{"compound": "Br3CsLiTl", "space_group": "#11", "method": "r²SCAN+rVV10", "mean Bader basin volume (Cs) [Å³]": 38.7, "mean Bader basin volume (Li) [Å³]": 3.9, "mean Bader basin volume (Tl) [Å³]": 33.5, "mean Bader basin volume (Br) [Å³]": 43.2}
{"compound": "avogadrite (potassium borofluoride)", "method": "r2SCAN", "mean Bader basin volume (K) [Å³]": 18.7, "mean Bader basin volume (B) [Å³]": 1.0, "mean Bader basin volume (F) [Å³]": 15.1}
{"compound": "AgAl2Sc3", "space_group": "#123", "method": "r2SCAN", "mean Bader basin volume (Sc) [Å³]": 12.5, "mean Bader basin volume (Ag) [Å³]": 26.2, "mean Bader basin volume (Al) [Å³]": 26.8}
{"compound": "Na3Np2PuSe6", "space_group": "#12", "method": "r²SCAN+rVV10", "mean Bader basin volume (Na) [Å³]": 9.6, "mean Bader basin volume (Np) [Å³]": 22.0, "mean Bader basin volume (Pu) [Å³]": 21.6, "mean Bader basin volume (Se) [Å³]": 37.2}
{"compound": "F6NpRbTl", "space_group": "#163", "method": "r²SCAN+U", "mean Bader basin volume (Rb) [Å³]": 28.3, "mean Bader basin volume (Tl) [Å³]": 33.8, "mean Bader basin volume (Np) [Å³]": 17.1, "mean Bader basin volume (F) [Å³]": 18.3}
{"compound": "O12P3V2", "space_group": "#14", "method": "r²SCAN+U", "mean Bader basin volume (V) [Å³]": 6.4, "mean Bader basin volume (P) [Å³]": 2.7, "mean Bader basin volume (O) [Å³]": 15.2}
{"compound": "K3ZnNi2F9", "space_group": "P-3m1", "method": "r²SCAN+U", "mean Bader basin volume (K) [Å³]": 17.3, "mean Bader basin volume (Zn) [Å³]": 8.2, "mean Bader basin volume (Ni) [Å³]": 8.5, "mean Bader basin volume (F) [Å³]": 13.1}
{"compound": "GaLaNi2Si", "space_group": "#129", "method": "r2SCAN", "mean Bader basin volume (La) [Å³]": 20.1, "mean Bader basin volume (Ni) [Å³]": 15.3, "mean Bader basin volume (Ga) [Å³]": 16.4, "mean Bader basin volume (Si) [Å³]": 16.3}
{"compound": "BaBr6K2Rb3", "space_group": "#12", "method": "r²SCAN+rVV10", "mean Bader basin volume (Rb) [Å³]": 30.3, "mean Bader basin volume (K) [Å³]": 22.7, "mean Bader basin volume (Ba) [Å³]": 32.8, "mean Bader basin volume (Br) [Å³]": 48.6}
{"compound": "Ba2Ga4SnZn3", "space_group": "#115", "method": "r2SCAN", "mean Bader basin volume (Ba) [Å³]": 26.4, "mean Bader basin volume (Zn) [Å³]": 19.7, "mean Bader basin volume (Ga) [Å³]": 22.4, "mean Bader basin volume (Sn) [Å³]": 27.5}
{"compound": "La2MgO12Ru3Sr2", "space_group": "#1", "method": "r2SCAN", "mean Bader basin volume (Sr) [Å³]": 15.2, "mean Bader basin volume (La) [Å³]": 17.6, "mean Bader basin volume (Mg) [Å³]": 4.4, "mean Bader basin volume (Ru) [Å³]": 10.5, "mean Bader basin volume (O) [Å³]": 12.0}
{"compound": "NH4Be(NH3)F3·NH3", "space_group": "P212121", "method": "r²SCAN+rVV10", "mean Bader basin volume (Be) [Å³]": 1.3, "mean Bader basin volume (N) [Å³]": 17.8, "mean Bader basin volume (H) [Å³]": 3.1, "mean Bader basin volume (F) [Å³]": 16.4}
{"compound": "RhRuV2", "space_group": "#38", "method": "r2SCAN", "mean Bader basin volume (V) [Å³]": 9.6, "mean Bader basin volume (Ru) [Å³]": 17.3, "mean Bader basin volume (Rh) [Å³]": 17.3}
{"compound": "Dy2Ga9Ru3", "space_group": "#63", "method": "r2SCAN", "mean Bader basin volume (Dy) [Å³]": 16.3, "mean Bader basin volume (Ru) [Å³]": 19.6, "mean Bader basin volume (Ga) [Å³]": 15.5}
{"compound": "Ba2CuPd4Sb3", "space_group": "#115", "method": "r2SCAN", "mean Bader basin volume (Ba) [Å³]": 25.5, "mean Bader basin volume (Pd) [Å³]": 22.2, "mean Bader basin volume (Cu) [Å³]": 16.7, "mean Bader basin volume (Sb) [Å³]": 25.6}
{"compound": "Mg14ZrNi", "space_group": "P-6m2", "method": "r2SCAN", "mean Bader basin volume (Mg) [Å³]": 15.4, "mean Bader basin volume (Zr) [Å³]": 79.7, "mean Bader basin volume (Ni) [Å³]": 44.9}
{"compound": "Pr2Ni2Sn", "space_group": "Immm", "method": "r2SCAN", "mean Bader basin volume (Pr) [Å³]": 21.6, "mean Bader basin volume (Ni) [Å³]": 18.7, "mean Bader basin volume (Sn) [Å³]": 28.2}
{"compound": "CoF6Ge2", "space_group": "#15", "method": "r²SCAN+U", "mean Bader basin volume (Co) [Å³]": 9.5, "mean Bader basin volume (Ge) [Å³]": 17.9, "mean Bader basin volume (F) [Å³]": 14.5}
{"compound": "Al3Ca3O14SbSi2", "space_group": "#150", "method": "r2SCAN", "mean Bader basin volume (Ca) [Å³]": 12.4, "mean Bader basin volume (Al) [Å³]": 3.5, "mean Bader basin volume (Sb) [Å³]": 8.6, "mean Bader basin volume (Si) [Å³]": 2.8, "mean Bader basin volume (O) [Å³]": 15.2}
{"compound": "CuFe4MnO8", "space_group": "#216", "method": "r²SCAN+U", "mean Bader basin volume (Cu) [Å³]": 11.5, "mean Bader basin volume (Mn) [Å³]": 11.4, "mean Bader basin volume (Fe) [Å³]": 7.6, "mean Bader basin volume (O) [Å³]": 12.4}
{"compound": "Hf4Ru3Pd", "space_group": "Pmmm", "method": "r2SCAN", "mean Bader basin volume (Hf) [Å³]": 13.2, "mean Bader basin volume (Ru) [Å³]": 21.3, "mean Bader basin volume (Pd) [Å³]": 20.5}
{"compound": "Heusler Ag2InLi", "method": "r2SCAN", "mean Bader basin volume (Li) [Å³]": 3.6, "mean Bader basin volume (Ag) [Å³]": 23.2, "mean Bader basin volume (In) [Å³]": 20.9}
{"compound": "AlF5LiNa", "space_group": "#15", "method": "r2SCAN", "mean Bader basin volume (Na) [Å³]": 9.0, "mean Bader basin volume (Li) [Å³]": 2.8, "mean Bader basin volume (Al) [Å³]": 3.0, "mean Bader basin volume (F) [Å³]": 15.2}
{"compound": "V3W2Si3", "space_group": "Ibam", "method": "r2SCAN", "mean Bader basin volume (V) [Å³]": 10.2, "mean Bader basin volume (W) [Å³]": 15.9, "mean Bader basin volume (Si) [Å³]": 14.9}